Computed values

1. MnZrTe4 (P-3m1, No. 164), lattice parameters set to TiMnTe4 values: rev-vdW-DF2 density of states within about 0.2 eV of the Fermi level 0.521 states/eV per atom, spin polarisation near the Fermi level -30.44 %, largest spin moment on one atom 2.747 μB